Computed values

formula; symmetry; functional; result
In2PAs; Pmn21; MS1; calculated VBM–CBM gap 0.28 eV
TaNb2Mo3; P4/mmm, tetragonal; PBEsol+SOC; ρ(300 K) 4.6 micro-ohm cm
C16H22CdN4O8; P-1, triclinic; r2SCAN+rVV10; "elastic constant C44 11.7 GPa; elastic constant C55 3.1 GPa; elastic constant C66 13.3 GPa; elastic constant C14 2.1 GPa; elastic constant C15 -2.0 GPa; elastic constant C16 -0.3 GPa"
MgRh3; Imm2; r2SCAN+DMFT at 600 K with a fixed double counting, paramagnetic; "band gap of the paramagnetic state from DMFT 0.0 eV; DMFT mass enhancement 1/Z 1.19; DMFT electronic specific heat coefficient per formula unit 6.3 mJ/(mol K²); largest DMFT instantaneous local moment m_inst along the spin quantisation axis 1.21 μB; largest long-lived local moment along one axis in paramagnetic DMFT 0.09 μB"